First-principles data

When AlH₅Mg (space group C222₁) is calculated with r2SCAN+SOC, the valence-band spin splitting is 0.00 meV and the spin-orbit-induced spin splitting in the conduction band is 0.00 meV. We ran r2SCAN+SOC on BrCl₃Na₄O₁₂ (space group R3) and found that its valence-band spin splitting is 2 meV and its spin-orbit-induced spin splitting in the conduction band is 73 meV. When In₂S₃Si (space group P-1) is calculated with r2SCAN+SOC, the valence-band spin splitting is 0.00 meV, the valence-band spin-splitting coefficient α is 0.00 eV Å, the spin-orbit-induced spin splitting in the conduction band is 0.00 meV and the linear spin-splitting coefficient of the conduction band is 0.00 eV Å. We ran r2SCAN+SOC on GaO₉V₃ (space group C2/c) and found that its valence-band spin splitting is 0.00 meV, its valence-band spin-splitting coefficient α is 0.00 eV Å, its spin-orbit-induced spin splitting in the conduction band is 0.00 meV and its linear spin-splitting coefficient of the conduction band is 0.00 eV Å. When NbS2I2 (space group P-1) is calculated with r2SCAN+SOC, the valence-band spin splitting is 0.00 meV, the valence-band spin-splitting coefficient α is 0.00 eV Å, the spin-orbit-induced spin splitting in the conduction band is 0.00 meV and the linear spin-splitting coefficient of the conduction band is 0.00 eV Å.